Computed values

| Crystal | Symmetry | System | Theory | Phonon-limited resistivity at 77 K by Ziman's formula in r2SCAN, with any correction for spin-orbit coupling [μΩ cm] |
|---|---|---|---|---|
| scandium zirconium antimonide (ScZrSb2) | No. 51 | spin-orbit: if heavy | the Boltzmann equation for a metal (r2SCAN, scaled by Ziman's formula, with PBEsol's spin-orbit correction) | 4.56 |